First-principles data

| formula | space group | case | method | remark | result |
|---|---|---|---|---|---|
| Sr2Al6O11 | Pnnm | self-trapped hole polaron | r²SCAN | - | trapping energy 1.22 eV; level above valence band 2.74 eV; distortion energy 1.52 eV |
| Co3AuSb12 | R-3 | - | HSE | - | calculated band gap 0.00 eV |
| CsAg2PSe4 | I222 | - | r²SCAN+rVV10 shifted to the HSE06 gap | - | calculated onset above band gap 1.03 eV; onset of direct absorption at 10 per μm 3.30 eV; direct absorption at 589 nm 0.20 per μm; efficiency of an ideal solar cell 0.5 μm thick by direct absorption 9.3 % |
| Cu2O(110) grown on CdZnTe2(001) [zincblende (100)] | - | - | r²SCAN+rVV10 | - | shortest distance across 1.94 Å |
| bixbyite In2O3 | Ia-3 | Ge on In's site, site 8a at 0 0 0, in the growth that favours it most | r²SCAN with HSE06 band edges | further charges may be stable | formation energy with Fermi level at valence band top (charge +1) -2.59 eV; formation energy with Fermi level at valence band top (charge 0) -0.02 eV |
| Ba3Cu2O4Cl2 | Pmma | - | r²SCAN | - | gap slope with pressure -12.5 meV/GPa; calculated gap slope with log volume 0.73 eV; calculated least direct gap slope with log volume 0.66 eV; log moment slope with log volume 0.05; hydrostatic bulk modulus 58.6 GPa |
| BeCu2SnSeS3 | P1 | - | HSE | - | highest zone-centre vibration of the computed cell 513.7 cm⁻¹; energy of mixing from BeCu2SnSe4 and BeCu2SnS4 in the I-4 structure 4.703 meV/atom |
| interface between Nb3Ga2 and diamond(100) | - | - | r²SCAN | - | interface energy 4.41 J/m² |